Calculated properties

Within r2SCAN, manganese distannide (I4/mcm, tetragonal) (at 300 kelvin) (remark: metallic, and in good metals electrons carry most of the heat; the lattice part leaves out scattering by electrons, so may be too high) is found to have a carrier thermal conductivity LσT at room temperature calculated with PBEsol of 13 W/(m·K), a phononic part of the thermal conductivity for heat flow along the crystallographic a axis of 2.2 W/(m·K), a b-direction phonon thermal conductivity kph of 2.2 W/(m·K) and a κL,c of 2.7 W/(m·K).
SrAu₂Al₂ (P4/nmm, tetragonal) was studied in r2SCAN (remark: metallic, and in good metals electrons carry most of the heat), where its electronic thermal conductivity κe at room temperature estimated using the Wiedemann-Franz law equals 30 W/(m·K), its ratio of bulk modulus to shear modulus equals 2.74, its longitudinal wave velocity equals 3.82 km s⁻¹, its transverse elastic wave velocity vt equals 1.89 km s⁻¹, its mean sound velocity vm equals 2.13 km s⁻¹, its θ_Debye equals 229 K and its minimum lattice thermal conductivity equals 0.55 W/(m·K).
ScTi₃N₄ (Cmmm, orthorhombic) was studied in r2SCAN (remark: metallic, and in good metals electrons carry most of the heat), where its carrier thermal conductivity LσT at room temperature calculated with PBEsol equals 40 W/(m·K), its ratio of bulk modulus to shear modulus equals 1.41, its longitudinal wave velocity equals 10.2 km s⁻¹, its transverse elastic wave velocity vt equals 6.14 km s⁻¹, its mean sound velocity vm equals 6.79 km s⁻¹, its θ_Debye equals 943 K and its minimum lattice thermal conductivity equals 2.7 W/(m·K).
RhPt₂ (P3̄m1, trigonal) was studied in r2SCAN (remark: metallic, and in good metals electrons carry most of the heat), where its electronic thermal conductivity κe at room temperature estimated using the Wiedemann-Franz law equals 64 W/(m·K), its ratio of bulk modulus to shear modulus equals 2.63, its longitudinal wave velocity equals 4.50 km s⁻¹, its transverse elastic wave velocity vt equals 2.26 km s⁻¹, its mean sound velocity vm equals 2.54 km s⁻¹, its θ_Debye equals 307 K and its minimum lattice thermal conductivity equals 0.83 W/(m·K).
SrAgAl₆ (P4/mmm, tetragonal) was studied in r2SCAN (remark: metallic, and in good metals electrons carry most of the heat), where its electronic thermal conductivity κe at room temperature estimated using the Wiedemann-Franz law equals 41 W/(m·K), its ratio of bulk modulus to shear modulus equals 2.05, its longitudinal wave velocity equals 5.53 km s⁻¹, its transverse elastic wave velocity vt equals 3.00 km s⁻¹, its mean sound velocity vm equals 3.35 km s⁻¹, its θ_Debye equals 364 K and its minimum lattice thermal conductivity equals 0.85 W/(m·K).
RuB (P-6m2) was studied in r2SCAN (remark: metallic, and in good metals electrons carry most of the heat), where its electronic thermal conductivity κe at room temperature estimated using the Wiedemann-Franz law equals 110 W/(m·K), its ratio of bulk modulus to shear modulus equals 1.69, its longitudinal wave velocity equals 7.94 km s⁻¹, its transverse elastic wave velocity vt equals 4.57 km s⁻¹, its mean sound velocity vm equals 5.08 km s⁻¹, its θ_Debye equals 700 K and its minimum lattice thermal conductivity equals 2.0 W/(m·K).
Within r2SCAN+rVV10, Ba₄ZnIn (P4/mmm, tetragonal) (remark: metallic, and in good metals electrons carry most of the heat) is found to have a charge-carrier thermal conductivity LσT at room temperature calculated with r²SCAN of 15 W/(m·K), a ratio of bulk modulus to shear modulus of 1.63, a longitudinal wave velocity of 2.49 km s⁻¹, a transverse elastic wave velocity vt of 1.45 km s⁻¹, a mean sound velocity vm of 1.61 km s⁻¹, a θ_Debye of 135 K and a minimum lattice thermal conductivity of 0.24 W/(m·K).
Sc₂Mg₂Ag₃Zn (P4̄m2, tetragonal) was studied in r2SCAN (remark: metallic, and in good metals electrons carry most of the heat), where its electronic thermal conductivity κe at room temperature estimated using the Wiedemann-Franz law equals 40 W/(m·K), its ratio of bulk modulus to shear modulus equals 2.32, its longitudinal wave velocity equals 4.59 km s⁻¹, its transverse elastic wave velocity vt equals 2.40 km s⁻¹, its mean sound velocity vm equals 2.68 km s⁻¹, its θ_Debye equals 302 K and its minimum lattice thermal conductivity equals 0.74 W/(m·K).
Within r2SCAN, α-zirconium (P6₃/mmc, hexagonal) (at 300 kelvin) (remark: metallic, and in good metals electrons carry most of the heat; the lattice part leaves out scattering by electrons, so may be too high) is found to have an electronic thermal conductivity κe at room temperature estimated using the Wiedemann-Franz law of 17 W/(m·K), a phononic part of the thermal conductivity for heat flow along the crystallographic a axis of 12 W/(m·K), a b-direction phonon thermal conductivity kph of 12 W/(m·K) and a κL,c of 12 W/(m·K). As measured, it has a thermal conductivity of 23 W/(m K) (hexagonal) and a thermal conductivity of 0.23 W/(cm K), or 23 W/(m K) (273 K).
Within r2SCAN, Ca₄GeAs (P4/mmm, tetragonal) (remark: metallic, and in good metals electrons carry most of the heat) is found to have an electronic thermal conductivity κe at room temperature estimated using the Wiedemann-Franz law of 12 W/(m·K), a ratio of bulk modulus to shear modulus of 1.54, a longitudinal wave velocity of 5.13 km s⁻¹, a transverse elastic wave velocity vt of 3.02 km s⁻¹, a mean sound velocity vm of 3.35 km s⁻¹, a θ_Debye of 323 K and a minimum lattice thermal conductivity of 0.65 W/(m·K).
Within r2SCAN, PdAg (Fd3̄m, cubic) (remark: metallic, and in good metals electrons carry most of the heat) is found to have an electronic thermal conductivity κe at room temperature estimated using the Wiedemann-Franz law of 200 W/(m·K), a ratio of bulk modulus to shear modulus of 3.04, a longitudinal wave velocity of 4.29 km s⁻¹, a transverse elastic wave velocity vt of 2.05 km s⁻¹, a mean sound velocity vm of 2.31 km s⁻¹, a θ_Debye of 273 K and a minimum lattice thermal conductivity of 0.74 W/(m·K).
Sr₄PdCu₃ (Pmm2, orthorhombic) was studied in r2SCAN (remark: metallic, and in good metals electrons carry most of the heat), where its electronic thermal conductivity κe at room temperature estimated using the Wiedemann-Franz law equals 43 W/(m·K), its ratio of bulk modulus to shear modulus equals 1.79, its longitudinal wave velocity equals 3.38 km s⁻¹, its transverse elastic wave velocity vt equals 1.91 km s⁻¹, its mean sound velocity vm equals 2.13 km s⁻¹, its θ_Debye equals 208 K and its minimum lattice thermal conductivity equals 0.43 W/(m·K).